DFT results

r2SCAN gives orthorhombic Ti2Nb2VB6 (Cmmm, orthorhombic) an electrons per atom (filled shells, Ti 3d) of 2.8, a band centre from the Fermi level (filled shells, Ti 3d) of -1.88 eV, an electrons per atom (filled shells, Nb 4d) of 4.2, a band centre from the Fermi level (filled shells, Nb 4d) of -2.81 eV, an electrons per atom (filled shells, V 3d) of 3.8 and a band centre from the Fermi level (filled shells, V 3d) of -2.65 eV.
r2SCAN+rVV10 predicts that C26H34Ag2N10O6 (P-1) has an electrons per atom (filled shells, Ag 4d) of 9.9, a band centre from the valence band top (filled shells, Ag 4d) of -1.87 eV, an electrons per atom (filled shells, C 2p) of 2.6, a band centre from the valence band top (filled shells, C 2p) of -5.31 eV, an electrons per atom (filled shells, O 2p) of 4.7 and a band centre from the valence band top (filled shells, O 2p) of -4.20 eV.
r2SCAN+rVV10 gives monoclinic CH3NH3InI3 (Pm, monoclinic) an electrons per atom (filled shells, N 2p) of 3.6, a band centre from the Fermi level (filled shells, N 2p) of -10.01 eV, an electrons per atom (filled shells, H 1s) of 0.5, a band centre from the Fermi level (filled shells, H 1s) of -7.86 eV, an electrons per atom (filled shells, In 5s) of 1.4 and a band centre from the Fermi level (filled shells, In 5s) of -4.78 eV.
r2SCAN predicts that U3Fe4Ge4 (Immm) has an electrons per atom (filled shells, U 6d) of 3.0, a band centre from the Fermi level (filled shells, U 6d) of -2.74 eV, an electrons per atom (filled shells, U 5f) of 2.9, a band centre from the Fermi level (filled shells, U 5f) of -0.58 eV, an electrons per atom (filled shells, Fe 3d) of 6.7 and a band centre from the Fermi level (filled shells, Fe 3d) of -2.54 eV.
r2SCAN predicts that orthorhombic Sc3OsZn2 (Cmmm, orthorhombic) has an electrons per atom (filled shells, Sc 3d) of 2.0, a band centre from the Fermi level (filled shells, Sc 3d) of -1.88 eV, an electrons per atom (filled shells, Os 5d) of 7.3, a band centre from the Fermi level (filled shells, Os 5d) of -2.15 eV, an electrons per atom (filled shells, Zn 3d) of 9.9 and a band centre from the Fermi level (filled shells, Zn 3d) of -7.28 eV.
r2SCAN+rVV10 predicts that orthorhombic Ba2In3Bi4 (Cmce, orthorhombic) has an electrons per atom (filled shells, Ba 5p) of 6.0, a band centre from the Fermi level (filled shells, Ba 5p) of -14.44 eV, an electrons per atom (filled shells, In 5s) of 1.4, a band centre from the Fermi level (filled shells, In 5s) of -5.28 eV, an electrons per atom (filled shells, In 5p) of 1.9 and an electrons per atom (filled shells, Bi 6s) of 1.8.
r2SCAN+U+rVV10 gives monoclinic MnOCl (P21/m, monoclinic) an electrons per atom (filled shells, Mn 3d) of 5.0, a band centre from the valence band top (filled shells, Mn 3d) of -3.66 eV, an electrons per atom (filled shells, O 2p) of 5.0, a band centre from the valence band top (filled shells, O 2p) of -3.74 eV, an electrons per atom (filled shells, Cl 3p) of 5.5 and a band centre from the valence band top (filled shells, Cl 3p) of -2.21 eV.
r2SCAN+rVV10 predicts that K3TlNp2S6 (C2/m) has an electrons per atom (filled shells, K 3p) of 6.0, a band centre from the valence band top (filled shells, K 3p) of -13.66 eV, an electrons per atom (filled shells, Tl 6s) of 1.9, a band centre from the valence band top (filled shells, Tl 6s) of -3.83 eV, an electrons per atom (filled shells, Tl 6p) of 1.0 and an electrons per atom (filled shells, Np 6d) of 2.3.
r2SCAN predicts that monoclinic Ba2Ni3Al9 (C2/c, monoclinic) has an electrons per atom (filled shells, Ba 5p) of 5.9, a band centre from the Fermi level (filled shells, Ba 5p) of -13.02 eV, an electrons per atom (filled shells, Ni 3d) of 8.9, a band centre from the Fermi level (filled shells, Ni 3d) of -1.97 eV, an electrons per atom (filled shells, Al 3p) of 2.3 and a band centre from the Fermi level (filled shells, Al 3p) of -3.17 eV.
r2SCAN gives cubic RhGaSn (F-43m, cubic) an electrons per atom (filled shells, Rh 4d) of 8.5, a band centre from the Fermi level (filled shells, Rh 4d) of -2.68 eV, an electrons per atom (filled shells, Ga 4s) of 1.2, a band centre from the Fermi level (filled shells, Ga 4s) of -6.66 eV, an electrons per atom (filled shells, Ga 4p) of 2.0 and a band centre from the Fermi level (filled shells, Ga 4p) of -3.71 eV.
r2SCAN predicts that tetragonal MgMoPd6 (P4/mmm, tetragonal) has an electrons per atom (filled shells, Mo 4d) of 5.0, a band centre from the Fermi level (filled shells, Mo 4d) of -3.16 eV, an electrons per atom (filled shells, Pd 4d) of 9.3 and a band centre from the Fermi level (filled shells, Pd 4d) of -3.12 eV.
r2SCAN predicts that cubic Nb6SnTe (Pm-3, cubic) has an electrons per atom (filled shells, Nb 4d) of 4.4, a band centre from the Fermi level (filled shells, Nb 4d) of -1.85 eV, an electrons per atom (filled shells, Sn 5s) of 1.2, a band centre from the Fermi level (filled shells, Sn 5s) of -8.43 eV, an electrons per atom (filled shells, Sn 5p) of 2.8 and a band centre from the Fermi level (filled shells, Sn 5p) of -3.20 eV.